First-principles data

1. double perovskite LiSr₂ReO₆ (space group I4/m, No. 87): r2SCAN total spin moment 0.00 μB/formula unit
2. Rb₂TlI₂Br (space group P3̄m1, No. 164): r2SCAN net moment 0.00 μB/formula unit